At the GGA-PBEsol level, Sn₂GeN₄ in I4̄2d, No. 122 shows a conventional cell volume of 356.2 Å³, a number of formula units Z of 4 and a volume per atom of 12.72 Å³.